We ran LMBJ on SrMg$_{3}$Si$_{2}$ in Pn$\bar{3}$m and found that its theoretical band gap is 0.24 eV.
We ran PBEsol on CrAu$_{2}$ in P6$_{3}$/mmc (remark: not the ground state) and found that its lowest optical phonon at the zone centre (negative if imaginary) is 38.49 cm⁻¹.
We ran HSE06 + spin-orbit coupling on BeZnSi$_{2}$As$_{4}$ in I$\bar{4}$ and found that its undoped conductivity over relaxation time (900 K) is 0.00037 ×10¹⁸ per Ω m s.
We ran r2SCAN on In$_{2}$Ti$_{5}$N$_{3}$ in R$\bar{3}$m and found that its plasma energy (a) is 3.0 eV and its plasma energy (c) is 2.5 eV.